1. Li4Pt2AgAl [R-3m, #166]: MACE-MPA-0 (machine-learned potential) volume of the conventional unit cell (hexagonal axes) 332.3 Å³, number of atoms in the cell 24
2. 4H diamond (C): PET-OMAD-S (machine-learned potential) volume of the conventional unit cell 45.02 Å³, number of atoms in the cell 8, volume per atom 5.628 Å³
3. NiAgCu2Al6 [P3m1, #156]: DFT (r2SCAN) volume of the conventional unit cell (10 atoms) 149.8 Å³
4. Ag2MnGeTe4 [I-42m, #121]: PET-OMat-S (machine-learned potential) (remark: not the ground state) volume of the conventional unit cell 426.1 Å³, number of atoms in the cell 16
5. ScLiH2F2 [R3m]: SevenNet-l3i5+D3(BJ) (machine-learned potential) volume of the conventional unit cell (hexagonal axes, 18 atoms) 187.0 Å³
6. CsYF4 [Cmcm, #63]: DFT (r2SCAN) volume of the conventional unit cell 528.7 Å³, number of atoms in the cell 24, volume per atom 22.03 Å³
7. Cs2TlCu2Cl6 [C2/m, #12]: r2SCAN+U+rVV10 volume of the conventional unit cell (22 atoms) 648.3 Å³
8. NaBiSTe [R3m]: DFT-LDA volume of the conventional unit cell (hexagonal axes, Z = 3) 321.9 Å³
9. NaMo6Se8 [R-3]: DFT (r2SCAN) volume of the conventional unit cell (hexagonal axes, Z = 3) 964.4 Å³, volume per atom 21.43 Å³
10. LiAlSe2 [I-42d, #122]: hybrid DFT (HSE06) volume of the conventional unit cell (Z = 4) 370.2 Å³
11. Ti4Ni2Al5 [P2/m, #10]: MACE-MPA-0 (machine-learned potential) (remark: doubtful: it relaxed to a cell whose proportions differ from the given one's by over 8%) volume of the conventional unit cell 166.7 Å³, number of atoms in the cell 11
12. SnWS4 [P-6m2, #187]: vdW-DF-cx volume of the conventional unit cell (Z = 1) 119.8 Å³, volume per atom 19.97 Å³
13. CrMo3 [Fm-3m, #225]: DFT (PBEsol) volume of the conventional unit cell (16 atoms) 229.8 Å³
14. TiNi2Pt2 [C2/m, #12]: DFT (r2SCAN) volume of the conventional unit cell (Z = 2) 133.7 Å³, volume per atom 13.37 Å³
15. AlGa3P4 [I-42m, #121]: GFN1-xTB (tight binding) volume of the conventional unit cell 355.0 Å³, number of atoms in the cell 16
16. SrCuSb [P4/nmm, #129]: PBEsol+D3(BJ) volume of the conventional unit cell (6 atoms) 140.4 Å³
17. Co(NO3)2·2H2O [P21/c]: r2SCAN+U+rVV10 volume of the conventional unit cell (Z = 2) 279.3 Å³
18. W5Cr [P4/mmm, #123]: HISS volume of the conventional unit cell (Z = 1) 90.21 Å³, volume per atom 15.04 Å³
19. C6H4Cl2O2S [P21/c]: r2SCAN+rVV10 volume of the conventional unit cell (Z = 4) 752.4 Å³
20. Sr2GaTaO6 [C2/m]: PET-OMAD-S (machine-learned potential) volume of the conventional unit cell 243.7 Å³, number of atoms in the cell 20, volume per atom 12.18 Å³
21. Mn2Sn3O8 [P63mc]: r2SCAN+U volume of the conventional unit cell 333.1 Å³, number of formula units Z 2
22. YRh2PtGa2 [Cmmm, #65]: DFT (r2SCAN) volume of the conventional unit cell (12 atoms) 204.5 Å³
23. hexagonal BN: DFT-LDA volume of the conventional unit cell 35.13 Å³, number of atoms in the cell 4
24. TaSi [Cmmm, #65]: DFT (PBEsol) volume of the conventional unit cell (Z = 2) 61.73 Å³
25. MgLu3O [Pm-3m, #221]: LAK volume of the conventional unit cell 105.6 Å³, number of atoms in the cell 5, volume per atom 21.12 Å³
26. Ta2H [C2/m]: PET-OMAD-S (machine-learned potential) volume of the conventional unit cell 74.76 Å³, number of formula units Z 2
27. Sb2Te3 [Pnma]: DFT-LDA volume of the conventional unit cell 640.4 Å³, number of formula units Z 4
28. La3PdSn3Ge2 [P-62m, #189]: PET-MAD-S 1.6 (machine-learned potential) volume of the conventional unit cell 228.0 Å³, number of formula units Z 1
29. LiCu4Sn [F-43m, #216]: DFT (r2SCAN) volume of the conventional unit cell (Z = 4) 331.4 Å³, volume per atom 13.81 Å³
30. tau-AlMn [P4/mmm, #123]: PET-OMat-S (machine-learned potential) volume of the conventional unit cell (Z = 1) 26.59 Å³, volume per atom 13.29 Å³
31. AlMo4 [I4/m, #87]: EAM (force field) volume of the conventional unit cell 159.9 Å³, number of atoms in the cell 10
32. Mo2NbSi2 [P4/mbm, #127]: DFT (PBEsol) volume of the conventional unit cell 145.9 Å³, number of formula units Z 2, volume per atom 14.59 Å³